DFT results

As2Te2Se (space group R-3m) by vdW-DF-cx → volume of the conventional unit cell (hexagonal axes) 387.1 Å³, number of atoms in the cell 15, volume per atom 25.81 Å³
La3Pb (space group Pm-3m) by r2SCAN → cell volume V 131.0 Å³, number of atoms in the cell 4, volume per atom 32.75 Å³